Computed values

## tetragonal Zr8NiPtAlGa in P422, m/n superlattice, m = 1, n = 1
r2SCAN meta-GGA results
remark: doubtful: the result may have an error that comes from the set-up or the analysis
average distance from Ga to its 10 nearest neighbors: 2.842 Å
average distance from Al to its 10 nearest neighbors: 2.869 Å